Computed values

We ran r²SCAN on ThNi5H in P3m1 and found that its unit cell volume (7 atoms) is 86.24 Å³.

When bismuth diselenide (BiSe2) in C2/m is calculated with r2SCAN+rVV10, the unit-cell volume (Z = 4) is 361.0 Å³ and the volume per atom is 30.08 Å³.

We ran SevenNet-0 (machine-learned potential) on Sr6HfO8 in Fm-3m and found that its unit cell volume is 1059 Å³ and its number of atoms in the cell is 60.

We ran GGA-PBEsol on Ta2GaC in R-3m and found that its conventional cell volume (hexagonal axes, 12 atoms) is 170.8 Å³.

We ran GGA-PBEsol on Na2CaMgBr6 in R3 and found that its volume of the conventional unit cell (hexagonal axes) is 855.9 Å³ and its number of formula units Z is 3.

When KAgZn2F6 in P4/mmm is calculated with r²SCAN, the unit cell volume is 129.5 Å³ and the number of formula units Z is 1.

When RbScTe2 in R-3m is calculated with r2SCAN+rVV10, the cell volume (hexagonal axes, 12 atoms) is 405.1 Å³.

When ZrPt2Si2 in I4/mmm is calculated with r²SCAN, the conventional cell volume (Z = 2) is 160.7 Å³.